Computed values

BABF (#190) by diffusion Monte Carlo on cohesion (with LDA's fixed nodes, against r²SCAN) → DMC correction to E_coh -0.05 eV per atom
sodium orthothioborate (#15) by diffusion Monte Carlo on cohesion (with LDA's fixed nodes, against r²SCAN) → DMC correction to E_coh -0.01 eV per atom
calcium iodide (#136) by diffusion Monte Carlo on cohesion (with LDA's fixed nodes, against r²SCAN) → DMC correction to E_coh 0.05 eV per atom
Ba3Y2O5F2 (I4/mmm) by diffusion Monte Carlo on cohesion (with LDA's fixed nodes, against r²SCAN) → DMC correction to E_coh -0.07 eV per atom
1T-Sc2CCl2 (P-3m1) by diffusion Monte Carlo on cohesion (with LDA's fixed nodes, against r²SCAN+rVV10) → DMC correction to E_coh -0.27 eV per atom